Computed values

Calculations on Hf5N4 (P-3m1) with DFT (r2SCAN) yield a unit-cell volume of 115.5 Å³ and a number of atoms in the cell of 9.
Calculations on GeLa2SnZn2 (Amm2) with MACE-MPA-0 (machine-learned potential) yield a unit-cell volume of 300.6 Å³ and a number of formula units Z of 2.
Calculations on PbSi3C2Ge2 (P3m1) with revPBE+D3(BJ) yield a unit-cell volume (Z = 1) of 138.0 Å³ and a volume per atom of 17.25 Å³.
Calculations on tetragonal perovskite HfO3Sr with SevenNet-0 (machine-learned potential) yield a unit-cell volume (Z = 4) of 278.5 Å³.
Calculations on hcp Ni (P63/mmc) with EAM (force field) yield a unit-cell volume (2 atoms) of 21.98 Å³.
With DFT (r2SCAN), we obtain for MgSiO3 (P-1) a unit-cell volume (Z = 6) of 325.8 Å³ and a volume per atom of 10.86 Å³.
Calculations on Cu (Fm-3m) with r2SCAN+rVV10 yield a unit-cell volume of 45.16 Å³ and a number of atoms in the cell of 4.
Calculations on Ge2HfV (P4/mmm) with DFT-PBE (remark: not the ground state) yield a unit-cell volume (4 atoms) of 73.71 Å³.
Calculations on Ti5VGa6 (Immm) with DFT-PBEsol yield a unit-cell volume (24 atoms) of 355.5 Å³.
Calculations on C15 ZrZn2 (Fd-3m) with SCAN yield a unit-cell volume (24 atoms) of 389.3 Å³.
Calculations on Al5Ti (C2/m) with DFT (r2SCAN) yield a unit-cell volume of 192.2 Å³ and a number of formula units Z of 2.
With revPBE+D3(BJ), we obtain for CsI5PbSn (Fmmm) a unit-cell volume of 2584 Å³ and a number of formula units Z of 8.